Computed values

| compound | symmetry | system | method | result |
|---|---|---|---|---|
| BaCaPdO3 | C2/m | - | r²SCAN | convex hull distance ΔE_hull 50 meV atom⁻¹; cohesive energy per atom 5.04 eV per atom; volumetric mass density 6.03 g/cm^3 |
| ordered GeTe₀.₈S₀.₂ | Imm2, no. 44 | holes | HSE06 + spin-orbit coupling | maximum PF/τ at 300 K with a Seebeck coefficient of at least 100 μV/K in magnitude 6.8 ×10¹⁰ W/(m K² s); maximum PF/τ at 600 K with a Seebeck coefficient of at least 100 μV/K in magnitude 45 ×10¹⁰ W/(m K² s) |